Task: estimate the DFT-r2SCAN result for CrTi₂Si₂ (space group #127).
Answer: energy above the ground-state hull 46 meV per atom, cohesive energy (E_coh) 5.05 eV/atom, electronic density of states at the Fermi level N(EF) 0.44 per eV per atom, bare electronic specific heat coefficient γ 5.20 mJ/(mol K²) and mass per unit volume 4.75 g/cm³

Task: estimate the DFT-r2SCAN result for Al₂RuCo (space group #123).
Answer: energy above the ground-state hull 27 meV per atom, cohesive energy (E_coh) 5.17 eV/atom, electronic density of states at the Fermi level N(EF) 0.48 per eV per atom, bare electronic specific heat coefficient γ 4.52 mJ/(mol K²) and mass per unit volume 7.15 g/cm³

Q: What does DFT-r2SCAN give for Zn₃Ir₂NiLa₃ (space group #189)?
A: The energy above the ground-state hull is 15 meV per atom, the cohesive energy (E_coh) is 4.47 eV/atom, the electronic density of states at the Fermi level N(EF) is 0.60 per eV per atom, the bare electronic specific heat coefficient γ is 12.78 mJ/(mol K²), the mass per unit volume is 9.51 g/cm³ and the DFT+SOC formation energy is -0.554 eV/atom.

Task: estimate the DFT-r2SCAN result for SnHf₄C₂P (space group #187).
Answer: energy above the ground-state hull 27 meV per atom, cohesive energy (E_coh) 6.96 eV/atom, electronic density of states at the Fermi level N(EF) 0.22 per eV per atom, bare electronic specific heat coefficient γ 4.16 mJ/(mol K²), mass per unit volume 11.33 g/cm³ and DFT+SOC formation energy -1.043 eV/atom

Task: estimate the DFT-r2SCAN result for Sc₂YS₄ (space group #63).
Answer: energy above the ground-state hull 19 meV per atom, cohesive energy (E_coh) 5.70 eV/atom, electronic density of states at the Fermi level N(EF) 0.41 per eV per atom, bare electronic specific heat coefficient γ 6.72 mJ/(mol K²) and mass per unit volume 3.59 g/cm³

Q: What does DFT-r2SCAN give for Rh₂FeSr₂ (space group #15)?
A: The energy above the ground-state hull is 57 meV per atom, the cohesive energy (E_coh) is 3.99 eV/atom, the electronic density of states at the Fermi level N(EF) is 0.46 per eV per atom, the bare electronic specific heat coefficient γ is 5.40 mJ/(mol K²) and the mass per unit volume is 6.34 g/cm³.

Q: What does DFT-r2SCAN give for MnNiTe₆ (space group #148)?
A: The energy above the ground-state hull is 151 meV per atom, the cohesive energy (E_coh) is 2.77 eV/atom, the electronic density of states at the Fermi level N(EF) is 0.56 per eV per atom, the bare electronic specific heat coefficient γ is 10.64 mJ/(mol K²), the mass per unit volume is 7.12 g/cm³ and the DFT+SOC formation energy is -0.089 eV/atom.

Task: estimate the DFT-r2SCAN result for CaIrZnAl (space group C2/m).
Answer: energy above the ground-state hull 72 meV per atom, cohesive energy (E_coh) 4.16 eV/atom, electronic density of states at the Fermi level N(EF) 0.50 per eV per atom, bare electronic specific heat coefficient γ 4.68 mJ/(mol K²), mass per unit volume 6.87 g/cm³ and DFT+SOC formation energy -0.575 eV/atom

Q: What does DFT-r2SCAN give for Cu₂Rh₂La₃Ge₄ (space group #71)?
A: The energy above the ground-state hull is 2 meV per atom, the cohesive energy (E_coh) is 5.02 eV/atom, the electronic density of states at the Fermi level N(EF) is 0.54 per eV per atom, the bare electronic specific heat coefficient γ is 14.1 mJ/(mol K²) and the mass per unit volume is 7.74 g/cm³.

Q: What does r2SCAN+rVV10 give for Sn₃AgRb₂S₈ (space group #160)?
A: The energy above the ground-state hull is 55 meV per atom, the cohesive energy (E_coh) is 3.52 eV/atom, the electronic density of states at the Fermi level N(EF) is 0.14 per eV per atom, the bare electronic specific heat coefficient γ is 4.8 mJ/(mol K²), the mass per unit volume is 3.74 g/cm³ and the DFT+SOC formation energy is -0.674 eV/atom.

Q: What does DFT-r2SCAN give for InMn₃Sb₅ (space group #191)?
A: The energy above the ground-state hull is 208 meV per atom, the cohesive energy (E_coh) is 2.76 eV/atom, the electronic density of states at the Fermi level N(EF) is 0.47 per eV per atom, the bare electronic specific heat coefficient γ is 9.99 mJ/(mol K²), the mass per unit volume is 6.70 g/cm³ and the DFT+SOC formation energy is -0.002 eV/atom.

Task: estimate the DFT-r2SCAN result for InZn₂AuLa (space group #119).
Answer: energy above the ground-state hull 50 meV per atom, cohesive energy (E_coh) 3.07 eV/atom, electronic density of states at the Fermi level N(EF) 0.68 per eV per atom, bare electronic specific heat coefficient γ 8.05 mJ/(mol K²), mass per unit volume 9.02 g/cm³ and DFT+SOC formation energy -0.541 eV/atom

Q: What does DFT-r2SCAN give for AuMnZr₆ (space group #139)?
A: The energy above the ground-state hull is 114 meV per atom, the cohesive energy (E_coh) is 5.20 eV/atom, the electronic density of states at the Fermi level N(EF) is 0.94 per eV per atom, the bare electronic specific heat coefficient γ is 17.68 mJ/(mol K²), the mass per unit volume is 7.81 g/cm³ and the DFT+SOC formation energy is -0.117 eV/atom.

Q: What does DFT-r2SCAN give for IrRh₂Mn (space group #139)?
A: The energy above the ground-state hull is 2 meV per atom, the cohesive energy (E_coh) is 5.55 eV/atom, the electronic density of states at the Fermi level N(EF) is 0.87 per eV per atom, the bare electronic specific heat coefficient γ is 8.16 mJ/(mol K²), the mass per unit volume is 13.62 g/cm³ and the DFT+SOC formation energy is -0.248 eV/atom.

Task: estimate the r2SCAN+rVV10 result for Sn₂MnSbS₅ (space group #36).
Answer: energy above the ground-state hull 118 meV per atom, cohesive energy (E_coh) 3.65 eV/atom, electronic density of states at the Fermi level N(EF) 0.13 per eV per atom, bare electronic specific heat coefficient γ 2.70 mJ/(mol K²), mass per unit volume 4.48 g/cm³ and DFT+SOC formation energy -0.469 eV/atom

Task: estimate the DFT-r2SCAN result for Ca₂SrGeN (space group #123).
Answer: energy above the ground-state hull 56 meV per atom, cohesive energy (E_coh) 3.71 eV/atom, electronic density of states at the Fermi level N(EF) 0.59 per eV per atom, bare electronic specific heat coefficient γ 7.00 mJ/(mol K²) and mass per unit volume 3.55 g/cm³

Q: What does DFT-r2SCAN give for Ir₅CoSc₂B₂ (space group #127)?
A: The energy above the ground-state hull is 17 meV per atom, the cohesive energy (E_coh) is 6.83 eV/atom, the electronic density of states at the Fermi level N(EF) is 0.26 per eV per atom, the bare electronic specific heat coefficient γ is 6.1 mJ/(mol K²), the mass per unit volume is 14.24 g/cm³ and the DFT+SOC formation energy is -0.734 eV/atom.

Q: What does DFT-r2SCAN give for Sr2Cu4Sb3As (space group P-4m2)?
A: The energy above the ground-state hull is 16 meV per atom, the cohesive energy (E_coh) is 3.49 eV/atom, the electronic density of states at the Fermi level N(EF) is 0.31 per eV per atom, the bare electronic specific heat coefficient γ is 7.3 mJ/(mol K²), the mass per unit volume is 6.73 g/cm³ and the DFT+SOC formation energy is -0.518 eV/atom.

Q: What does DFT-r2SCAN give for HgPd₄LiP (space group #123)?
A: The energy above the ground-state hull is 19 meV per atom, the cohesive energy (E_coh) is 3.60 eV/atom, the electronic density of states at the Fermi level N(EF) is 0.23 per eV per atom, the bare electronic specific heat coefficient γ is 3.78 mJ/(mol K²), the mass per unit volume is 10.16 g/cm³ and the DFT+SOC formation energy is -0.493 eV/atom.

Task: estimate the DFT-r2SCAN result for Al₂ZnTi₃ (space group #123).
Answer: energy above the ground-state hull 0.0 meV per atom, cohesive energy (E_coh) 4.17 eV/atom, electronic density of states at the Fermi level N(EF) 0.49 per eV per atom, bare electronic specific heat coefficient γ 6.90 mJ/(mol K²) and mass per unit volume 4.58 g/cm³

Q: What does DFT-r2SCAN give for Ca4RhAg (space group C2/c)?
A: The energy above the ground-state hull is 0.0 meV per atom, the cohesive energy (E_coh) is 3.08 eV/atom, the electronic density of states at the Fermi level N(EF) is 0.55 per eV per atom, the bare electronic specific heat coefficient γ is 7.74 mJ/(mol K²) and the mass per unit volume is 3.52 g/cm³.

Task: estimate the DFT-r2SCAN result for Ag₂Yb (space group #139).
Answer: energy above the ground-state hull 34 meV per atom, cohesive energy (E_coh) 2.86 eV/atom, electronic density of states at the Fermi level N(EF) 1.09 per eV per atom, bare electronic specific heat coefficient γ 7.71 mJ/(mol K²), mass per unit volume 10.12 g/cm³ and DFT+SOC formation energy -0.285 eV/atom

Task: estimate the DFT-r2SCAN result for PtCo₃ (space group #139).
Answer: energy above the ground-state hull 45 meV per atom, cohesive energy (E_coh) 5.04 eV/atom, electronic density of states at the Fermi level N(EF) 0.86 per eV per atom, bare electronic specific heat coefficient γ 8.12 mJ/(mol K²), mass per unit volume 12.71 g/cm³ and DFT+SOC formation energy -0.068 eV/atom

Task: estimate the DFT-r2SCAN result for TiZrSc₂N₄ (space group #10).
Answer: energy above the ground-state hull 35 meV per atom, cohesive energy (E_coh) 6.76 eV/atom, electronic density of states at the Fermi level N(EF) 0.28 per eV per atom, bare electronic specific heat coefficient γ 5.36 mJ/(mol K²) and mass per unit volume 5.36 g/cm³

Q: What does DFT-r2SCAN give for CuCo₂Ti (space group #225)?
A: The energy above the ground-state hull is 118 meV per atom, the cohesive energy (E_coh) is 4.59 eV/atom, the electronic density of states at the Fermi level N(EF) is 0.57 per eV per atom, the bare electronic specific heat coefficient γ is 5.40 mJ/(mol K²) and the mass per unit volume is 7.84 g/cm³.

Q: What does r2SCAN+rVV10 give for Pu₂PbKBr₈ (space group #10)?
A: The energy above the ground-state hull is 89 meV per atom, the cohesive energy (E_coh) is 3.62 eV/atom, the electronic density of states at the Fermi level N(EF) is 0.45 per eV per atom, the bare electronic specific heat coefficient γ is 12.7 mJ/(mol K²), the mass per unit volume is 5.24 g/cm³ and the DFT+SOC formation energy is -1.618 eV/atom.

Q: What does DFT-r2SCAN give for ZnCuP (space group #5)?
A: The energy above the ground-state hull is 70 meV per atom, the cohesive energy (E_coh) is 3.06 eV/atom, the electronic density of states at the Fermi level N(EF) is 0.015 per eV per atom, the bare electronic specific heat coefficient γ is 0.12 mJ/(mol K²) and the mass per unit volume is 5.70 g/cm³.

Q: What does DFT-r2SCAN give for Pd₂BaGe₂ (space group #129)?
A: The energy above the ground-state hull is 46 meV per atom, the cohesive energy (E_coh) is 4.27 eV/atom, the electronic density of states at the Fermi level N(EF) is 0.52 per eV per atom, the bare electronic specific heat coefficient γ is 6.10 mJ/(mol K²) and the mass per unit volume is 7.78 g/cm³.

Q: What does DFT-r2SCAN give for Ca2Zn3Ge (space group Pmc21)?
A: The energy above the ground-state hull is 15 meV per atom, the cohesive energy (E_coh) is 2.53 eV/atom, the electronic density of states at the Fermi level N(EF) is 0.32 per eV per atom, the bare electronic specific heat coefficient γ is 4.50 mJ/(mol K²) and the mass per unit volume is 4.72 g/cm³.

Task: estimate the DFT-r2SCAN result for Ni₄Ca₇Si₁₃ (space group #83).
Answer: energy above the ground-state hull 109 meV per atom, cohesive energy (E_coh) 4.37 eV/atom, electronic density of states at the Fermi level N(EF) 0.35 per eV per atom, bare electronic specific heat coefficient γ 19.9 mJ/(mol K²) and mass per unit volume 3.48 g/cm³

Task: estimate the DFT-r2SCAN result for Zn₇Pd₂Ca₃ (space group #166).
Answer: energy above the ground-state hull 39 meV per atom, cohesive energy (E_coh) 2.48 eV/atom, electronic density of states at the Fermi level N(EF) 0.48 per eV per atom, bare electronic specific heat coefficient γ 13.7 mJ/(mol K²) and mass per unit volume 5.96 g/cm³

Experiment gives Cu2GeS3 (diamond type) a density of 4.36 g/cm³.
Q: What does DFT-r2SCAN give for Cu₂GeS₃ (space group #157)?
A: The energy above the ground-state hull is 114 meV per atom, the cohesive energy (E_coh) is 3.73 eV/atom, the electronic density of states at the Fermi level N(EF) is 0.31 per eV per atom, the bare electronic specific heat coefficient γ is 4.38 mJ/(mol K²) and the mass per unit volume is 4.43 g/cm³.